alpha-MnMoO4 (space group C2/m) was studied in r2SCAN+U, where its magnetic moment equals 0.00 μB per formula unit.